First-principles data

[revPBE+D3] monoclinic CrF2 (P21/c, monoclinic) (remark: D3 may have made this false): cell volume = 80.28 Å³, number of atoms in the cell = 6, volume per atom = 13.38 Å³
[PBEsol] trigonal ordered In0.5Al0.5P (P3m1, trigonal): cell volume (4 atoms) = 91.27 Å³
[MS0] hexagonal La2Ni3Ge (P-6m2, hexagonal): cell volume (6 atoms) = 117.7 Å³
[BEEF-vdW] rhombohedral MoNi4 (R-3m, rhombohedral): cell volume (hexagonal axes, 15 atoms) = 183.6 Å³